## C₁₄H₁₂BrNO₄ (space group C2)
r²SCAN+rVV10 results
splitting of the top two valence bands: 0.00 eV

## SrPo(BO₃)₂ (space group R3̄)
DFT (r2SCAN) results
splitting of the top two valence bands: 0.83 eV

## SrAg₂HfF₈ (space group Pmmm)
DFT (r2SCAN) results
splitting of the top two valence bands: 0.19 eV

## C12H10BrN3O2S (space group P-1)
r²SCAN+rVV10 results
splitting of the top two valence bands: 0.20 eV

## Sr2SiS4 (space group P21/m)
DFT (r2SCAN) results
splitting of the top two valence bands: 0.09 eV

## Al₂GeSe₄ (space group Cccm)
DFT (r2SCAN) results
splitting of the top two valence bands: 0.00 eV

## Na₂SnGeO₅ (space group P4/nmm)
DFT (r2SCAN) results
splitting of the top two valence bands: 0.00 eV

## Na2Ag2HfSe4 (space group C2/m)
DFT (r2SCAN) results
splitting of the top two valence bands: 0.37 eV

## cubic potassium bismuthide
r²SCAN+rVV10 results
splitting of the top two valence bands: 0.00 eV

## CsTl₂ZnF₅ (space group I4/mcm)
DFT (r2SCAN) results
splitting of the top two valence bands: 0.00 eV

## Ba2OTe (space group P4/nmm)
r²SCAN+rVV10 results
splitting of the top two valence bands: 0.00 eV

## Na₂ErYS₄ (space group P2/m)
DFT (r2SCAN) results
splitting of the top two valence bands: 0.00 eV

## K₂Na₂Sm₄Nb₂O₁₃ (space group C2/c)
DFT (r2SCAN) results
splitting of the top two valence bands: 0.00 eV

## TlPbGaF6 (space group P312)
DFT (r2SCAN) results
splitting of the top two valence bands: 1.01 eV

## CsCaICl2 (space group P4/mmm)
r²SCAN+rVV10 results
splitting of the top two valence bands: 0.00 eV

## NaCdBr₃ (space group R3̄)
r²SCAN+rVV10 results
splitting of the top two valence bands: 0.00 eV

## quartz-type germania
DFT (r2SCAN) results
splitting of the top two valence bands: 0.00 eV

## K₂CdHfSe₄ (space group P2/m)
r²SCAN+rVV10 results
splitting of the top two valence bands: 0.76 eV

## Sr2BiGaO6 (space group P21/c)
DFT (r2SCAN) results
splitting of the top two valence bands: 0.00 eV

## YIrH6 (space group R-3m)
DFT (r2SCAN) results
splitting of the top two valence bands: 0.00 eV

## Li₂Sr₃Mg₂Bi₄ (space group P3̄m1)
r²SCAN+rVV10 results
splitting of the top two valence bands: 0.00 eV

## YZnB5O10 (space group P21/c)
DFT (r2SCAN) results
splitting of the top two valence bands: 0.00 eV

## calcium zirconate (CaZrO₃) (space group Cmcm)
DFT (r2SCAN) results
splitting of the top two valence bands: 0.18 eV

## ordered K₀.₈₇₅Li₀.₁₂₅Si (space group Pa3̄)
DFT (r2SCAN) results
splitting of the top two valence bands: 0.00 eV